Simulation summary

| Formula | Symmetry | System | Method | Remark | net magnetic moment μ [Bohr magnetons per atom] |
|---|---|---|---|---|---|
| (O2)Zn2F5 | Cmmm | - | r²SCAN | - | 0.11 |
| Ba2SbO2(AsO4) | Cc, #9 | - | HSE | - | 0.00 |
| Mg3Ni3Fe2O9 | P31m, #157 | - | r2SCAN+U | - | 0.24 |
| Pd2NiIn | P4/mmm, #123 | lattice fixed to that of Pd2AuIn | MS1 | - | 0.23 |
| Nb2O3F3 | R-3m | - | r²SCAN | - | 0.00 |
| cryolite-type Na3TiF6 | - | - | r2SCAN+U | - | 0.10 |
| TaV2MoO6 | R3, #146 | - | GGA-PBEsol | doubtful: it relaxed to a cell whose proportions differ from the given one's by over 8% | 0.30 |
| CuSiPS | R3m, #160 | - | r2SCAN+rVV10 | - | 0.00 |
| Os2TaAl | P4/mmm | - | r²SCAN | - | 0.00 |
| VFe2Rh | P4/mmm | - | r²SCAN | - | 0.93 |
| YCoGa | P-62m, #189 | - | r²SCAN | - | 0.00 |
| copper(II) oxide | Pca21, #29 | lattice fixed to that of SnO | PBEsol+SOC | - | 0.30 |